Simulation summary

lithium lead niobium oxide (Li₂PbNb₂O₇) (I4/mmm, no. 139)
functional: SevenNet-l3i5 (machine-learned potential)
unit-cell volume (24 atoms): 297.6 Å³

strontium scandium sulfide (SrSc₁₂S₁₉) (P6₃/mmc, no. 194)
functional: r2SCAN meta-GGA
unit-cell volume (Z = 2): 1441 Å³

magnesium cadmium fluoride (MgCd₂F₆) (P-31m, no. 162)
functional: rev-vdW-DF2
unit-cell volume: 122.9 Å³
number of formula units Z: 1

Y4AgGa (P4/mmm)
functional: DFT-LDA
unit-cell volume: 147.8 Å³
number of formula units Z: 1
volume per atom: 24.63 Å³

cesium lead iron chloride (CsPbFe₂Cl₈) (P-1, no. 2)
functional: r2SCAN+U+rVV10
unit-cell volume: 370.9 Å³
number of formula units Z: 1

CaNi2SiP (I4mm)
functional: r2SCAN meta-GGA
unit-cell volume: 145.4 Å³
number of atoms in the cell: 10

tungsten manganese phosphide (WMnP₂) (P6₃/mmc, no. 194)
functional: r2SCAN meta-GGA
unit-cell volume: 111.7 Å³
number of atoms in the cell: 8
volume per atom: 13.96 Å³

rubidium magnesium bismuth bromide (RbMgBiBr₆) (P312, no. 149)
functional: DFT (PBEsol)
unit-cell volume (Z = 1): 332.6 Å³

NiCuAl intermetallic (F-43m, no. 216)
functional: PET-OMat-S (machine-learned potential)
unit-cell volume: 171.0 Å³
number of formula units Z: 4
volume per atom: 14.25 Å³

cesium potassium lanthanum chloride (Cs₂KLaCl₆) (P2₁/c, no. 14)
functional: r2SCAN+rVV10
unit-cell volume: 715.0 Å³
number of formula units Z: 2

La₄Ir₃Zn intermetallic (Pmm2, no. 25)
functional: PET-MAD-S 1.6 (machine-learned potential)
unit-cell volume (8 atoms): 194.0 Å³

Mg₂RhAu intermetallic (P4/mmm, no. 123)
functional: r2SCAN meta-GGA
unit-cell volume (Z = 1): 63.17 Å³
volume per atom: 15.79 Å³